Simulation summary

- CaAl2Si2-type Mg$_2$BaAs$_2$, (0001) surface, outermost layer a half-occupied layer of Ba, subsurface As: r2SCAN+rVV10 (remark: The ionisation energy lies outside the usual range, so it may be wrong) empty surface states below conduction bottom 0.71 eV, tensile surface stress averaged over directions 0.0 N/m
- PdGd$_2$BaO$_5$ [No. 127], (101) surface, outermost layer Gd, subsurface 2 O: r²SCAN empty surface states below conduction bottom 1.39 eV, tensile surface stress averaged over directions 0.5 N/m
- BiCrO3 [Pnma], (010) surface, ending in half a plane of BiO over O: r2SCAN+U empty surface states below conduction bottom 0.68 eV, tensile surface stress averaged over directions 1.5 N/m
- BaRh2(P2O7)2 [P-1], (001) surface, ending in O over O: r²SCAN empty surface states below conduction bottom 1.07 eV, tensile surface stress averaged over directions 0.8 N/m
- GaNaK$_2$P$_2$ [No. 72], (010) surface, outermost layer K, subsurface P: r2SCAN+rVV10 empty surface states below conduction bottom 0.46 eV, tensile surface stress averaged over directions 0.4 N/m
- ordered CuIn$_{0.5}$Al$_{0.5}$S$_2$ [No. 121], (100) surface, outermost layer 2 S, subsurface Cu$_2$InAl: r²SCAN empty surface states below conduction bottom 0.36 eV, tensile surface stress averaged over directions 1.0 N/m